DFT results

| crystal | space group | system | method | remark | result |
|---|---|---|---|---|---|
| 1T-zirconium disulfide | - | - | r2SCAN+rVV10 | - | second-order elastic constant C11 143 GPa; second-order elastic constant C12 28.5 GPa; second-order elastic constant C13 8.7 GPa; second-order elastic constant C33 37.2 GPa; second-order elastic constant C44 9.8 GPa; second-order elastic constant C14 -2.9 GPa |
| Rb3Bi2NpSe6 | C2/m | 237Np Mössbauer spectrum | r2SCAN+rVV10 | - | Np Mössbauer shift δ (w.r.t. NpAl2) 23 mm/s |
| Ba3Cu2Ga2 | C2/m | - | r2SCAN | - | optical dielectric constant (real part, 633 nm) -5.0; Im(ε) at 633 nm 15 |
| AsHf4PSb2 | P-3m1, #164 | - | SevenNet-0 (machine-learned potential) | without LO-TO splitting | highest Γ-point phonon frequency 324 cm-1 |
| Ca3Cu2 | Cmc21, #36 | - | r2SCAN+rVV10 | - | second-order elastic constant C44 16.2 GPa; second-order elastic constant C55 21.4 GPa; second-order elastic constant C66 10.8 GPa |
| C14H8Cd3N10S6 | P-1, #2 | - | r2SCAN+rVV10 | - | formation energy 0.0 eV/atom |
| Cu2GeO3 | Imm2, #44 | - | r2SCAN + spin-orbit coupling | The undoped crystal's own electrons and holes change the coefficient by 10 μV/K or more up to 10²⁰ per cm³ at 300 K, up to 10²¹ at 600 K and up to 10²¹ at 900 K, and the second set's often at heavier doping and lower temperature too. Those values, of which some even have their sign reversed, hang on the gap, and on giving electrons and holes the same relaxation time. r2SCAN can close a real gap. HSE06 gives these bands a gap of 1.30 eV | intrinsic Seebeck coefficient along the a axis at 300 K -77 μV K⁻¹; intrinsic Seebeck coefficient along the a axis at 600 K -74 μV K⁻¹; intrinsic Seebeck coefficient along the a axis at 900 K -82 μV K⁻¹; undoped b-axis Seebeck coefficient at 300 K -83 μV K⁻¹; undoped b-axis Seebeck coefficient at 600 K -95 μV K⁻¹; undoped b-axis Seebeck coefficient at 900 K -106 μV K⁻¹ |
| O4RbSe | P-1, #2 | - | PBEsol | - | volume 19 Å3/atom |